DFT results

Fe2PtNi9 (P4/mmm) / DFT-LDA / volume of the unit cell (12 atoms): 127.1 Å³
KCoC4O4 (I-4) / DFT (PBEsol) / volume of the unit cell (20 atoms): 344.1 Å³ / volume per atom: 17.20 Å³
MgZrTe2 (P63/mmc) / vdW-DF2 / volume of the unit cell (8 atoms): 226.3 Å³
α-zirconium chloronitride / vdW-DF-cx / volume of the unit cell: 120.6 Å³ / number of formula units Z: 2 / volume per atom: 20.10 Å³
Sc6Sn2C (P-3m1) / DFT (PBEsol) / volume of the unit cell: 180.0 Å³ / number of atoms in the cell: 9
Co2SbPO6 (Cmcm) / r2SCAN meta-GGA (remark: not the ground state) / volume of the unit cell: 486.4 Å³ / number of atoms in the cell: 40 / volume per atom: 12.16 Å³
diindium trioxide (P-3m1) / r2SCAN meta-GGA / volume of the unit cell: 62.05 Å³ / number of atoms in the cell: 5 / volume per atom: 12.41 Å³
L12 MnPd3 (Pm-3m) / HSE06 hybrid DFT / volume of the unit cell (Z = 1): 60.42 Å³ / volume per atom: 15.10 Å³